crystal  space group  system  functional  remark  result
orthorhombic SrN6(011) deposited on cubic RbF(100)  -  -  r²SCAN+rVV10 with HSE06 band edges  -  valence offset (film less substrate) 1.04 eV; conduction offset (film less substrate) -1.79 eV
monoclinic Ca2RhBi2  C2/m  -  r²SCAN+rVV10  -  field gradient Vzz (Rh) 5.03 ×10²¹ V/m²; field gradient's asymmetry (Rh) 0.04
orthorhombic NaYb(CO3)F2  Pnma  -  r2SCAN  -  mean electron mass 35.00 electron masses
Sc2AsTe  R-3m  -  r2SCAN  -  shear modulus 52 GPa; Young's modulus 127 GPa
monoclinic C8H16Br2CuN8O2  P21/c  -  r²SCAN+rVV10  -  site moments (Cu) 0.58 μB; site moments (Br) 0.10 μB
trigonal ordered Ga0.75Al0.25P  P3m1  lattice parameters set to Ga3AlAs4 values  HSE06  -  calculated smallest direct gap 1.868 eV
RbKBaSrI6  R3  -  PBEsol  -  calculated smallest direct gap 4.032 eV
hexagonal AgAlO2  P63/mmc  beryllium on the aluminum site (Be_Al), Δμ from equilibrium with the host's decomposition products  r²SCAN with HSE06 band edges  further charges may be stable  formation energy with Fermi level in mid gap 1.98 eV
monoclinic C6H6ClN3  P21/c  -  r²SCAN+rVV10  -  mean Bader basin volume (C) 9.5 Å³; mean Bader basin volume (H) 4.1 Å³; mean Bader basin volume (N) 17.2 Å³; mean Bader basin volume (Cl) 34.4 Å³
HfZrTiPd2Ni2As4  Pm  -  r2SCAN  -  lattice constant a 6.446 Å; lattice constant b 3.822 Å; lattice constant c 7.368 Å
LaEuTe4  P4mm  -  r²SCAN+rVV10  -  sizes of spin moments (with spin-orbit coupling, Eu) 6.68 μB; net spin moment (with spin-orbit coupling) 6.57 μB per formula unit
monoclinic ZrAuZn11  C2/m  -  r2SCAN  -  shear modulus 58.9 GPa; Young's modulus 150 GPa; Poisson ratio 0.28; density 8.59 g/cm³; hydrostatic bulk modulus 111 GPa; universal anisotropy index 0.28
monoclinic RuBr3F  P2/c  -  r²SCAN+rVV10  -  plasma frequency 1.37 eV; rms Fermi velocity 2.10 ×10⁵ m/s; resistivity times mean free path 90.6 ×10⁻¹⁶ Ω m²; lowest plasma frequency 0.38 eV; highest plasma frequency 2.29 eV; resistivity times mean free path along best axis 42.5 ×10⁻¹⁶ Ω m²
monoclinic ordered LaSb0.25As0.5P0.25  P2/m  -  r²SCAN+rVV10  -  volume 30.3 Å³ per atom
tetragonal Sc2IrPd3Sn4  P-4m2  -  r2SCAN  -  interband ε2 (0.5 eV) 41; interband ε2 (0.75 eV) 39; interband ε2 (1 eV) 35; interband ε2 (1.25 eV) 37; interband ε2 (1.5 eV) 28; interband ε2 (2 eV) 19
orthorhombic InSe  Pmmn  -  r²SCAN+rVV10  -  interband ε2 (3 eV) 11; interband ε2 (5 eV) 8.7